Simulation summary

| crystal | symmetry | system | functional | result | experimental value |
|---|---|---|---|---|---|
| AlV<sub>2</sub>C MAX phase | - | - | PBEsol+DMFT | coefficient of the T-linear term in the electronic heat capacity 7.368 mJ/(mol K²) | Sommerfeld coefficient 9.08 mJ/(mol K²) (MAX phase, low-temperature heat capacity) |
| A15 Mo<sub>3</sub>Ge | - | - | DFT (r2SCAN) | specific heat capacity at 300 K 0.263 J g⁻¹ K⁻¹; electronic part of the specific heat 1.6 J/(mol K) | - |
| Nb2W3C2N3 | P3m1 | - | PBEsol+DMFT | coefficient of the T-linear term in the electronic heat capacity 5.18 mJ/(mol K²) | - |
| ordered Mg<sub>0.5</sub>Cd<sub>0.5</sub>Se | No. 115 | - | r2SCAN+rVV10, harmonic | ratio of the frequencies just above and just below the lowest phonon gap in r2SCAN (1 for a gapless spectrum) 1.31; zero-point energy (r2SCAN) 29.4 meV per atom; lattice vibrational entropy (r2SCAN, T = 298 K) 75.2 J/(mol K) | - |
| Ba3P | Cmcm | - | r2SCAN+rVV10 | E above hull 48 meV per atom; atomization energy per atom 3.30 eV/atom; total DOS at the Fermi energy 0.41 per eV per atom; Sommerfeld constant without mass enhancement 3.84 mJ/(mol K²); D<sub>calc</sub> 4.33 g/cm^3 | - |
| ZrSi64 | P-43m | - | DFT (r2SCAN) | heat capacity C<sub>v</sub> at 50 K 150 J/(mol K); heat capacity C<sub>v</sub> at 100 K 500 J/(mol K); heat capacity C<sub>v</sub> at 200 K 1040 J/(mol K); heat capacity C<sub>v</sub> at 298 K 1300 J/(mol K); heat capacity C<sub>v</sub> at 600 K 1528 J/(mol K); heat capacity C<sub>v</sub> at 1000 K 1586 J/(mol K) | - |
| AuPt<sub>3</sub>Sr<sub>2</sub>Sb<sub>4</sub> | No. 115 | - | DFT (r2SCAN) | E above hull 37 meV per atom; atomization energy per atom 4.22 eV/atom; total DOS at the Fermi energy 0.35 per eV per atom; Sommerfeld constant without mass enhancement 8.2 mJ/(mol K²); D<sub>calc</sub> 10.05 g/cm^3; formation enthalpy with spin-orbit coupling -0.774 eV/atom | - |
| ZnZr<sub>3</sub>N | No. 63 | - | DFT (r2SCAN) | lattice vibrational entropy at 50 K 9.5 J/(mol K); lattice vibrational entropy at 100 K 40.0 J/(mol K); lattice vibrational entropy at 200 K 97.0 J/(mol K); lattice vibrational entropy at 298 K 139.0 J/(mol K); lattice vibrational entropy at 600 K 220.5 J/(mol K); lattice vibrational entropy at 1000 K 283.0 J/(mol K) | - |
| Zn<sub>2</sub>Rh<sub>4</sub>MnTi | No. 123 | - | DFT (r2SCAN) | E above hull 0.0 meV per atom; atomization energy per atom 4.75 eV/atom; total DOS at the Fermi energy 0.46 per eV per atom; Sommerfeld constant without mass enhancement 8.72 mJ/(mol K²); D<sub>calc</sub> 9.79 g/cm^3 | - |
| SnHgK<sub>2</sub>Te<sub>4</sub> | No. 121 | - | DFT-PBEsol | entropy at 298.15 K 398.56 J/(mol K) | - |
| CsPaF6 | R-3 | - | DFT (r2SCAN) | heat capacity C<sub>v</sub> at 50 K 76.8 J/(mol K); heat capacity C<sub>v</sub> at 100 K 120.8 J/(mol K); heat capacity C<sub>v</sub> at 200 K 159.2 J/(mol K); heat capacity C<sub>v</sub> at 298 K 176.8 J/(mol K); heat capacity C<sub>v</sub> at 600 K 192.8 J/(mol K); heat capacity C<sub>v</sub> at 1000 K 196.8 J/(mol K) | - |
| Ag8MnGa7O16 | C2/m | - | a learned potential, harmonic, at constant volume, without any electrons' part, on a structure that the potential relaxed and DFT didn't | harmonic phonon heat capacity at 298 K calculated with a machine-learned potential 624 J/(mol K) | - |
| GaMn<sub>8</sub>Hf<sub>3</sub> | No. 156 | - | DFT (r2SCAN) | E above hull 60 meV per atom; atomization energy per atom 4.12 eV/atom; total DOS at the Fermi energy 0.62 per eV per atom; Sommerfeld constant without mass enhancement 17.4 mJ/(mol K²); D<sub>calc</sub> 9.46 g/cm^3; formation enthalpy with spin-orbit coupling -0.142 eV/atom | - |
| rock-salt TmN | - | - | DFT (r2SCAN) | lattice vibrational entropy at 50 K 3.4 J/(mol K); lattice vibrational entropy at 100 K 13.4 J/(mol K); lattice vibrational entropy at 200 K 32.4 J/(mol K); lattice vibrational entropy at 298 K 47.8 J/(mol K); lattice vibrational entropy at 600 K 79.2 J/(mol K); lattice vibrational entropy at 1000 K 103.8 J/(mol K) | - |
| Ru<sub>3</sub>MnCu<sub>3</sub>CaO<sub>12</sub> | No. 148 | - | r2SCAN+U | E above hull 17 meV per atom; total DOS at the Fermi energy 0.33 per eV per atom; Sommerfeld constant without mass enhancement 15.4 mJ/(mol K²); D<sub>calc</sub> 6.34 g/cm^3 | - |
| Ag2ZnSnS4 | I-42m | - | DFT (r2SCAN) | heat capacity C<sub>v</sub> at 50 K 71.2 J/(mol K); heat capacity C<sub>v</sub> at 100 K 120.8 J/(mol K); heat capacity C<sub>v</sub> at 200 K 168.8 J/(mol K); heat capacity C<sub>v</sub> at 298 K 184.0 J/(mol K); heat capacity C<sub>v</sub> at 600 K 195.2 J/(mol K); heat capacity C<sub>v</sub> at 1000 K 198.4 J/(mol K) | - |
| MgLaPd2Ge2 | P-3m1 | (10-10) surface, 15.0 Å film | PBEsol+DMFT | coefficient of the T-linear term in the electronic heat capacity 8.532 mJ/(mol K²) | - |
| Am<sub>2</sub>KCl<sub>6</sub> | No. 162 | - | r2SCAN+rVV10 | E above hull 55 meV per atom; atomization energy per atom 4.01 eV/atom; total DOS at the Fermi energy 0.67 per eV per atom; Sommerfeld constant without mass enhancement 14.31 mJ/(mol K²); D<sub>calc</sub> 4.22 g/cm^3; formation enthalpy with spin-orbit coupling -2.443 eV/atom | - |
| ordered Hf<sub>1.5</sub>Ti<sub>0.5</sub>CN | No. 65 | - | PBEsol+DMFT | coefficient of the T-linear term in the electronic heat capacity 2.860 mJ/(mol K²) | - |
| Al<sub>3</sub>CuFe<sub>2</sub> | No. 123 | - | PBEsol+DMFT | coefficient of the T-linear term in the electronic heat capacity 18.192 mJ/(mol K²) | - |
| ilmenite-type VCuO<sub>3</sub> | No. 148 | - | DFT (r2SCAN) | lattice vibrational entropy at 50 K 6.0 J/(mol K); lattice vibrational entropy at 100 K 23.5 J/(mol K); lattice vibrational entropy at 200 K 63.5 J/(mol K); lattice vibrational entropy at 298 K 98.0 J/(mol K); lattice vibrational entropy at 600 K 173.0 J/(mol K); lattice vibrational entropy at 1000 K 234.0 J/(mol K) | - |
| NbWGe2Si2 | C2/m | at 2.5 GPa | PBEsol+DMFT | coefficient of the T-linear term in the electronic heat capacity 3.858 mJ/(mol K²) | - |
| Bi<sub>5</sub>Rh<sub>6</sub>Sr<sub>3</sub> | No. 59 | - | DFT (r2SCAN) | E above hull 25 meV per atom; atomization energy per atom 4.00 eV/atom; total DOS at the Fermi energy 0.63 per eV per atom; Sommerfeld constant without mass enhancement 20.9 mJ/(mol K²); D<sub>calc</sub> 9.70 g/cm^3; formation enthalpy with spin-orbit coupling -0.425 eV/atom | - |
| Zr6CuGe2 | P-62m | - | PBEsol+DMFT | coefficient of the T-linear term in the electronic heat capacity 23.148 mJ/(mol K²) | - |